La₆Zn₅Sn [Cmmm]; DFT (r2SCAN); total magnetization 0.00 μB per formula unit
NiSe₂ [R3̄m]; r2SCAN+rVV10 (remark: the magnetic order is undecided); net magnetic moment 0.14 μB per formula unit
PbO-type FeTe; r2SCAN+rVV10 (remark: other calculations of this phase find no net moment); total spin moment 2.52 μB/formula unit
MgCdTe₂ [P4̄m2]; r2SCANh; total spin moment 0.00 μB/formula unit
CuPt₂S₄ [P2/m]; r2SCANh; magnetic moment 0.00 μB per formula unit
CsKFe2S4 [C2]; DFT (r2SCAN); total magnetic moment 0.00 μB per formula unit
BaAgF₆ [P1̄]; DFT (r2SCAN); magnetic moment 0.00 μB/formula unit
Hf₁₇Pd₆Cu₂ [I4/mmm]; DFT (PBEsol); magnetic moment per formula unit 0.00 μB
ScBeAlSiC₃ [P6₃mc]; DFT (r2SCAN); magnetic moment 0.00 μB/formula unit
Fe₂AlB₂ MAB phase; DFT (r2SCAN); total spin moment 2.95 μB per formula unit
LiBa8Mg2MnMo4O24 [I4/mmm]; r2SCAN+U (remark: the magnetic order is undecided); magnetic moment 4.0 μB/formula unit
V3S2Se3Te [Cm]; HISS (remark: another spin order may be lower); net magnetic moment per f.u. 3.40 Bohr magnetons
LiRh₂Si₂ [I4/mmm]; DFT (r2SCAN); magnetic moment 0.00 μB/formula unit
Na5Mn6O12 [P1]; DFT (r2SCAN) (remark: another spin order may be lower); magnetic moment 15.00 μB/formula unit
Sr₃₉LaCu₁₅HgO₆₄ [C2]; r2SCAN+U; total magnetic moment 0.00 μB per formula unit
TaCrIr6 [P4/mmm]; PBEsol+SOC (remark: another spin order may be lower); net magnetic moment 1.18 μB per formula unit